TaAgK2Te2Se2 (Fdd2, no. 43)
functional: HSE06 hybrid DFT
calculated band gap: 2.26 eV

Co9V2Nb (P4/mmm, no. 123)
functional: r2SCAN meta-GGA
nearest neighbours (V–Co): 2.44 Å
nearest neighbours (Co–Co): 2.47 Å
nearest neighbours (Nb–Co): 2.53 Å

Cd7S5Se2 (R3m, no. 160)
functional: DFT-LDA
calculated smallest direct gap: 0.433 eV

Ga2Sr3Ge2 (C2/m, no. 12)
functional: r2SCAN meta-GGA
permittivity at 633 nm (ε1): 5.5
permittivity at 633 nm (ε2): 11